{"compound": "tetragonal SrZnSb₂", "space_group": "I4/mmm", "method": "r2SCAN+rVV10", "real part ε1 of the complex permittivity for 633 nm light": 7.2, "imaginary part of the dielectric function at 633 nm": 4.2}
{"compound": "La2PdPtCu", "space_group": "P21/m", "method": "DFT-r2SCAN", "real part ε1 of the complex permittivity for 633 nm light": 0.35, "imaginary part of the dielectric function at 633 nm": 13}
{"compound": "monoclinic Sc₅HfAs₆", "space_group": "C2/m", "method": "DFT-r2SCAN", "real part ε1 of the complex permittivity for 633 nm light": 11, "imaginary part of the dielectric function at 633 nm": 12}
{"compound": "CaIr4Ga6", "space_group": "I-42m", "method": "DFT-r2SCAN", "real part ε1 of the complex permittivity for 633 nm light": -1.6, "imaginary part of the dielectric function at 633 nm": 15}
{"compound": "γ-Nb₄N₃", "method": "DFT-r2SCAN", "real part ε1 of the complex permittivity for 633 nm light": -6.6, "imaginary part of the dielectric function at 633 nm": 30}
{"compound": "orthorhombic LaCu₃Si", "space_group": "Cmcm", "method": "DFT-r2SCAN", "real part ε1 of the complex permittivity for 633 nm light": -9.2, "imaginary part of the dielectric function at 633 nm": 12}
{"compound": "hexagonal Nb₄ZnSnC₂", "space_group": "P6̄m2", "method": "DFT-r2SCAN", "real part ε1 of the complex permittivity for 633 nm light": 1.6, "imaginary part of the dielectric function at 633 nm": 17}
{"compound": "YPt7Sn2Ge2", "space_group": "I4/mmm", "method": "DFT-r2SCAN", "real part ε1 of the complex permittivity for 633 nm light": -0.72, "imaginary part of the dielectric function at 633 nm": 20}
{"compound": "rhombohedral CaMgAg₂", "space_group": "R3̄m", "method": "DFT-r2SCAN", "real part ε1 of the complex permittivity for 633 nm light": -12, "imaginary part of the dielectric function at 633 nm": 8.0}
{"compound": "orthorhombic MgCu₆Ga₆", "space_group": "Immm", "method": "DFT-r2SCAN", "real part ε1 of the complex permittivity for 633 nm light": -14, "imaginary part of the dielectric function at 633 nm": 28}
{"compound": "orthorhombic Ta₅Nb", "space_group": "Cmmm", "method": "DFT-r2SCAN", "real part ε1 of the complex permittivity for 633 nm light": -4.1, "imaginary part of the dielectric function at 633 nm": 7.3}
{"compound": "tetragonal LaAuAsF", "space_group": "P4/nmm", "method": "DFT-r2SCAN", "real part ε1 of the complex permittivity for 633 nm light": 22, "imaginary part of the dielectric function at 633 nm": 11}
{"compound": "orthorhombic Ba₂AuSi₃", "space_group": "Fmmm", "method": "DFT-r2SCAN", "real part ε1 of the complex permittivity for 633 nm light": 8.4, "imaginary part of the dielectric function at 633 nm": 14}
{"compound": "monoclinic Sc₆Ge₂SiTe₃", "space_group": "C2/m", "method": "DFT-r2SCAN", "real part ε1 of the complex permittivity for 633 nm light": 4.6, "imaginary part of the dielectric function at 633 nm": 14}
{"compound": "monoclinic Ti₆C₃ON₂", "space_group": "C2/m", "method": "DFT-r2SCAN", "real part ε1 of the complex permittivity for 633 nm light": 0.03, "imaginary part of the dielectric function at 633 nm": 6.4}
{"compound": "trigonal Li₃YBi₂", "space_group": "P3̄m1", "method": "DFT-r2SCAN", "real part ε1 of the complex permittivity for 633 nm light": 11, "imaginary part of the dielectric function at 633 nm": 17}